Computed values

formula & symmetry & method & remark & result \\
\hline
MgTi3Zn6 & P21/m & r²SCAN & - & volume of the conventional unit cell (20 atoms) 307.4 Å³ \\
ZrHfO4 & P-4m2 & PBEsol & - & volume of the conventional unit cell 65.66 Å³; number of formula units Z 1 \\
Cd5SeTe4 & R-3m & SevenNet-0 (machine-learned potential) & - & volume of the conventional unit cell (hexagonal axes) 836.9 Å³; number of formula units Z 3 \\
Co2PtNi & P4/mmm & MACE-MPA-0 (machine-learned potential) & - & volume of the conventional unit cell (Z = 1) 49.26 Å³ \\
KBiO2 & C2/c & LDA & doubtful: it relaxed to a cell whose proportions differ from the given one's by over 8% & volume of the conventional unit cell 275.7 Å³; number of formula units Z 4 \\
Ca3SbN & Pm-3m & r²SCAN & - & volume of the conventional unit cell (5 atoms) 113.8 Å³ \\
CaAuAl & No. 189 & HSE06 & - & volume of the conventional unit cell 194.4 Å³; number of atoms in the cell 9 \\
zinc-blende HfC & No. 216 & PBEsol & - & volume of the conventional unit cell (8 atoms) 124.6 Å³; volume per atom 15.58 Å³ \\
olivine Cd$_{2}$GeO$_{4}$ & - & HSEsol & - & volume of the conventional unit cell 374.6 Å³; number of atoms in the cell 28 \\
SiCO$_{4}$ & No. 82 & rev-vdW-DF2 & - & volume of the conventional unit cell (12 atoms) 124.7 Å³ \\
CsB$_{3}$O$_{5}$ & No. 43 & PBE & - & volume of the conventional unit cell (72 atoms) 1098 Å³ \\
ordered In0.25Ga0.25Al0.5Sb0.75As0.25 & Pm & PBEsol & - & volume of the conventional unit cell (8 atoms) 230.5 Å³ \\
Mg4Al11O20 & R-3m & r²SCAN & - & volume of the conventional unit cell (hexagonal axes) 1980 Å³; number of atoms in the cell 210 \\
HfZr$_{2}$Ta$_{2}$O$_{11}$ & No. 5 & r²SCAN & - & volume of the conventional unit cell (Z = 2) 450.9 Å³ \\
CdB$_{2}$ZrS$_{3}$O$_{3}$ & No. 1 & SCAN+rVV10 & - & volume of the conventional unit cell 166.5 Å³; number of formula units Z 1 \\
CsLi$_{2}$F$_{3}$ & No. 71 & r²SCAN & - & volume of the conventional unit cell 161.2 Å³; number of formula units Z 2 \\